First-principles data

1. Nd2TeS2 (P-3m1): r2SCAN+rVV10 cell volume V (5 atoms) 143.7 Å³, volume per atom 28.74 Å³